We ran r2SCAN with HSE06 band edges on interstitial Si in bridgmanite (magnesium metasilicate) (Pnma, No. 62) (remark: further charges may be stable) and found that its ZPL energy for electron capture by the +4 charge state is 4.57 eV and its Franck–Condon shift for electron capture at charge +4 is 3.56 eV. When an O monovacancy in C12H16CaK2N12O16 (C2/m, No. 12) (4h position, fractional coordinates 0, 0.39, 0.5) is calculated with r2SCAN+rVV10 with HSE06 band edges (remark: further charges may be stable), the ZPL energy for electron capture by the +1 charge state is 4.72 eV, the Franck–Condon shift for electron capture at charge +1 is 2.72 eV, the average vibrational quantum for electron capture by a centre of charge +1 is 111 meV, the lower bound on the HR factor for electron capture at charge +1 is 24.6, the classical energy barrier to non-radiative electron capture by the defect in charge state +1 is 0.37 eV and the PL band maximum ħω_max for radiative capture of a CBM electron in charge state +1 is 2.00 eV. We ran r2SCAN with HSE06 band edges on interstitial O in zinc oxysulfate (P21/m, No. 11) and found that its ZPL energy for electron capture by the -1 charge state is 2.49 eV, its Franck–Condon shift for electron capture at charge -1 is 1.73 eV, its average vibrational quantum for electron capture by a centre of charge -1 is 79 meV, its lower bound on the HR factor for electron capture at charge -1 is 21.9 and its classical energy barrier to non-radiative electron capture by the defect in charge state -1 is 0.08 eV. When C replacing P in Ba2GeP2 (P21/c, No. 14) (Wyckoff 4e, x = 0.24, y = 0.6, z = 0.66) is calculated with r2SCAN+rVV10 with HSE06 band edges, the ZPL (h⁺ capture at q = -1) is 0.48 eV, the relaxation energy for hole capture in charge state -1 is 0.16 eV, the average phonon energy ⟨ħω⟩ for hole trapping at a defect of charge -1 is 27 meV, the lower bound on the Huang–Rhys factor S for hole capture in charge state -1 is 6.2, the classical hole capture barrier from the configuration coordinate diagram (initial charge -1) is 0.16 eV and the emission peak energy for radiative hole capture in charge state -1 is 0.32 eV. We ran r2SCAN+rVV10 with HSE06 band edges on Ni replacing Mg in ordered Mg0.25Hg0.25Cd0.5S (I-42m, No. 121) and found that its ZPL energy for electron capture by the +1 charge state is 1.59 eV, its Franck–Condon shift for electron capture at charge +1 is 0.33 eV, its average vibrational quantum for electron capture by a centre of charge +1 is 30 meV, its lower bound on the HR factor for electron capture at charge +1 is 11.0, its classical energy barrier to non-radiative electron capture by the defect in charge state +1 is 1.20 eV and its PL band maximum ħω_max for radiative capture of a CBM electron in charge state +1 is 1.26 eV. When a Ga monovacancy in AlGaZn3Se6 (R3, No. 146) is calculated with r2SCAN with HSE06 band edges, the ZPL energy for electron capture by the -2 charge state is 0.85 eV, the Franck–Condon shift for electron capture at charge -2 is 0.40 eV, the average vibrational quantum for electron capture by a centre of charge -2 is 28 meV, the lower bound on the HR factor for electron capture at charge -2 is 14.1, the classical energy barrier to non-radiative electron capture by the defect in charge state -2 is 0.13 eV and the PL band maximum ħω_max for radiative capture of a CBM electron in charge state -2 is 0.46 eV. We ran r2SCAN with HSE06 band edges on Si on Al's site in CaAlTaO5 (C2/c) (remark: further charges may be stable) and found that its ZPL (h⁺ capture at q = 0) is 4.82 eV, its relaxation energy for hole capture in charge state 0 is 0.92 eV, its average phonon energy ⟨ħω⟩ for hole trapping at a defect of charge 0 is 91 meV, its lower bound on the Huang–Rhys factor S for hole capture in charge state 0 is 10.1, its classical hole capture barrier from the configuration coordinate diagram (initial charge 0) is 4.14 eV and its emission peak energy for radiative hole capture in charge state 0 is 3.90 eV. We ran r2SCAN with HSE06 band edges on Zn vacancy in MgZn2Se3 (Cc) (site 4a at 0.0 0.25 0.5) and found that its ZPL energy for electron capture by the -1 charge state is 1.40 eV, its Franck–Condon shift for electron capture at charge -1 is 0.43 eV, its average vibrational quantum for electron capture by a centre of charge -1 is 22 meV, its lower bound on the HR factor for electron capture at charge -1 is 19.9, its classical energy barrier to non-radiative electron capture by the defect in charge state -1 is 0.54 eV and its PL band maximum ħω_max for radiative capture of a CBM electron in charge state -1 is 0.97 eV.